Crystal & Symmetry & Functional & Result & lab value \\
\hline
Li$_{2}$Ga & Cmcm, No. 63 & r²SCAN & calculated density 3.03 g/cm3; E$_{hull}$ (compound itself excluded from the hull) -10 meV per atom; atomisation energy per atom 2.32 eV/atom; D(E$_{F}$) 0.21 per eV per atom & - \\
LaCrO3 & Pnma & r²SCAN & calculated density 6.76 g/cm3; E$_{hull}$ (compound itself excluded from the hull) -128 meV per atom; atomisation energy per atom 6.37 eV/atom & density 6.773 g/cm³ (perovskite, from unit-cell volume) \\
ScIn & P4/mmm, No. 123 & r²SCAN & calculated density 5.96 g/cm3; E$_{hull}$ (compound itself excluded from the hull) -62 meV per atom; atomisation energy per atom 3.77 eV/atom; D(E$_{F}$) 0.54 per eV per atom & - \\
Cs$_{4}$Ni$_{2}$Ti$_{2}$O$_{9}$ & C2, No. 5 & r2SCAN+U & calculated density 5.02 g/cm3; E$_{hull}$ (compound itself excluded from the hull) 162 meV per atom & - \\
RbLi2AlF6 & R-3c & r²SCAN & calculated density 2.89 g/cm3; atomisation energy per atom 4.74 eV/atom & - \\
KFe3S6 & I4/mcm & r²SCAN & calculated density 2.53 g/cm3; E$_{hull}$ (compound itself excluded from the hull) 170 meV per atom; atomisation energy per atom 3.81 eV/atom; D(E$_{F}$) 0.74 per eV per atom & - \\
LiCo$_{2}$CrO$_{4}$ & P1, No. 1 & r2SCAN+U & calculated density 5.44 g/cm3; E$_{hull}$ (compound itself excluded from the hull) 30 meV per atom & - \\
CuZn2InO4 & P-3m1 & r²SCAN & calculated density 6.11 g/cm3; E$_{hull}$ (compound itself excluded from the hull) -1 meV per atom; atomisation energy per atom 4.07 eV/atom & - \\
YRhSi & Pnma, No. 62 & r²SCAN & calculated density 6.77 g/cm3; E$_{hull}$ (compound itself excluded from the hull) -8 meV per atom; atomisation energy per atom 5.85 eV/atom; D(E$_{F}$) 0.42 per eV per atom & - \\
RaTeCl$_{6}$ & R$\bar{3}$m, No. 166 & r2SCAN+rVV10 & calculated density 4.07 g/cm3; E$_{hull}$ (compound itself excluded from the hull) 32 meV per atom; atomisation energy per atom 3.06 eV/atom & - \\
chalcopyrite CuGaS2 & I-42d & r²SCAN & calculated density 4.41 g/cm3; E$_{hull}$ (compound itself excluded from the hull) -69 meV per atom; atomisation energy per atom 3.86 eV/atom & density 4.2 g/cm³ (gallite) \\
RbHo(SO$_{4}$)$_{2}$ & P$\bar{3}$m1, No. 164 & r²SCAN & calculated density 3.59 g/cm3; E$_{hull}$ (compound itself excluded from the hull) 21 meV per atom & - \\